DFT results

BaCdPoO [P63mc, No. 186]; r2SCAN+rVV10; splitting of the top two valence bands 0.00 eV